Task: estimate the SevenNet-l3i5+D3(BJ) (machine-learned potential) result for C$_6$H$_9$InF$_3$NO in P2$_1$/c.
Answer: volume of the conventional unit cell 863.8 Å³, number of formula units Z 4 and volume per atom 10.28 Å³